Calculated properties

We ran DFT (r2SCAN) on calcium iron iridium germanide (CaFeIrGe2) (I-4m2, #119) and found that its E above hull is 36 meV/atom, its E_coh per atom is 4.84 eV per atom, its density of states at the Fermi level is 0.36 per eV per atom, its band-structure Sommerfeld coefficient γ_band is 4.30 mJ/(mol K²), its density is 8.23 g cm⁻³ and its ΔE_f with SOC is -0.503 eV per atom.